With DFT (r2SCAN), we obtain for the samarium aluminum carbide Sm₃AlC in Pm-3m a total density of states (TDOS) at EF of 0.26 per eV per atom, a band-structure Sommerfeld coefficient γ_band of 3.10 mJ/(mol K²) and a D_calc of 6.46 g/cm³.

With DFT (r2SCAN), we obtain for the calcium cobalt boride CaCo₁₂B₆ in R-3m an energy above the ground-state hull of 33 meV atom⁻¹, a cohesive energy of the solid of 5.24 eV atom⁻¹, a total density of states (TDOS) at EF of 0.55 per eV per atom, a band-structure Sommerfeld coefficient γ_band of 24.5 mJ/(mol K²) and a D_calc of 7.22 g/cm³.

With DFT (r2SCAN), we obtain for MnFe₂ intermetallic in C2/m an energy above the ground-state hull of 72 meV atom⁻¹, a cohesive energy of the solid of 4.11 eV atom⁻¹, a total density of states (TDOS) at EF of 0.68 per eV per atom, a band-structure Sommerfeld coefficient γ_band of 4.83 mJ/(mol K²) and a D_calc of 7.49 g/cm³.

With DFT (r2SCAN), we obtain for MgCu₅Ga₇ intermetallic in Imm2 an energy above the ground-state hull of 62 meV atom⁻¹, a cohesive energy of the solid of 3.24 eV atom⁻¹, a total density of states (TDOS) at EF of 0.25 per eV per atom, a band-structure Sommerfeld coefficient γ_band of 7.7 mJ/(mol K²) and a D_calc of 7.29 g/cm³.

Calculations on Gd3AlO in Pm-3m with r2SCAN, harmonic yield a band-edge frequency ratio f_upper/f_lower of the first phononic bandgap calculated with r2SCAN (1 if no gap exists) of 1.74, a r2SCAN-calculated energy of zero-point motion of 32.3 meV atom⁻¹ and a vibrational entropy S_vib at 298 K (r2SCAN) of 178.0 J/(mol K).

With DFT (r2SCAN), we obtain for Ti₄Ag₃ intermetallic in I4/mmm an energy above the ground-state hull of 1 meV atom⁻¹, a cohesive energy of the solid of 3.96 eV atom⁻¹, a total density of states (TDOS) at EF of 0.51 per eV per atom, a band-structure Sommerfeld coefficient γ_band of 8.47 mJ/(mol K²) and a D_calc of 7.14 g/cm³.

With DFT (r2SCAN), we obtain for Y₅Pd₂Pt intermetallic in I4/mcm an energy above the ground-state hull of 53 meV atom⁻¹, a cohesive energy of the solid of 5.10 eV atom⁻¹, a total density of states (TDOS) at EF of 1.01 per eV per atom, a band-structure Sommerfeld coefficient γ_band of 19.04 mJ/(mol K²), a D_calc of 7.23 g/cm³ and an energy of formation including the spin-orbit interaction of -0.784 eV atom⁻¹.

Calculations on La2Ni3OsSi4 in P-4m2 with DFT (r2SCAN) yield an energy above the ground-state hull of 0.0 meV atom⁻¹, a cohesive energy of the solid of 5.64 eV atom⁻¹, a total density of states (TDOS) at EF of 0.37 per eV per atom, a band-structure Sommerfeld coefficient γ_band of 8.8 mJ/(mol K²), a D_calc of 7.65 g/cm³ and an energy of formation including the spin-orbit interaction of -0.776 eV atom⁻¹.

With PBEsol+DMFT, we obtain for W₂TiSe₄Te₂ in P3m1 (using the W₂CrSe₄Te₂ cell parameters) an electronic specific heat coefficient of 14.751 mJ/(mol K²).

Calculations on the calcium ruthenium oxide CaRuO₃ in Cmcm with PET-OMAD-S (machine-learned potential) yield a lowest zone-center optical phonon frequency (negative if imaginary) of 105.7 cm-1, a mean linear thermal expansivity at 300 K of 9.232 ppm/°C, a heat-capacity-weighted average of the mode Grüneisen parameters at 300 K of 1.520, a heat capacity Cp at 300 K of 100.40 J/(mol K) and a standard entropy at 298.15 K of 94.80 J/(mol K).

With DFT (r2SCAN), we obtain for the cobalt platinum selenide Co₂PtSe₄ in Fd-3m an energy above the ground-state hull of 61 meV atom⁻¹, a cohesive energy of the solid of 3.92 eV atom⁻¹, a total density of states (TDOS) at EF of 0.43 per eV per atom, a band-structure Sommerfeld coefficient γ_band of 7.07 mJ/(mol K²), a D_calc of 8.26 g/cm³ and an energy of formation including the spin-orbit interaction of -0.301 eV atom⁻¹.

Calculations on the platinum zinc germanide Pt₈Zn₂Ge in C2/m with DFT (r2SCAN) yield an energy above the ground-state hull of 93 meV atom⁻¹, a cohesive energy of the solid of 5.04 eV atom⁻¹, a total density of states (TDOS) at EF of 0.57 per eV per atom, a band-structure Sommerfeld coefficient γ_band of 14.9 mJ/(mol K²), a D_calc of 17.71 g/cm³ and an energy of formation including the spin-orbit interaction of -0.259 eV atom⁻¹.